crystal & symmetry & functional & result \\
\hline
monoclinic CaLaNiFeO₆ & Pc, No. 7 & r2SCAN+U & worst-axis resistivity scaling figure of merit ρ_0 × λ 559 ×10⁻¹⁶ Ω m²; transport spin polarization P_t 100 % \\
hexagonal Mn₄GeSiC₂ & P6̄m2, No. 187 & r2SCAN meta-GGA & worst-axis resistivity scaling figure of merit ρ_0 × λ 144 ×10⁻¹⁶ Ω m² \\
trigonal NaLiIrCl₆ & P3̄1c, No. 163 & r2SCAN meta-GGA & worst-axis resistivity scaling figure of merit ρ_0 × λ 150 ×10⁻¹⁶ Ω m²; transport spin polarization P_t -100 % \\
Sr3AgAu2 & Cmmm & r2SCAN meta-GGA & worst-axis resistivity scaling figure of merit ρ_0 × λ 12.5 ×10⁻¹⁶ Ω m² \\
orthorhombic SrIn₂Sn₆ & Cmmm, No. 65 & r2SCAN meta-GGA & worst-axis resistivity scaling figure of merit ρ_0 × λ 22.4 ×10⁻¹⁶ Ω m² \\
SrCa2LaPd & P4/mmm & r2SCAN meta-GGA & worst-axis resistivity scaling figure of merit ρ_0 × λ 40.8 ×10⁻¹⁶ Ω m² \\
orthorhombic BaRhSi₂ & Cmcm, No. 63 & r2SCAN meta-GGA & worst-axis resistivity scaling figure of merit ρ_0 × λ 40.0 ×10⁻¹⁶ Ω m² \\
orthorhombic Zr₃PdN & Cmcm, No. 63 & r2SCAN meta-GGA & worst-axis resistivity scaling figure of merit ρ_0 × λ 24.1 ×10⁻¹⁶ Ω m² \\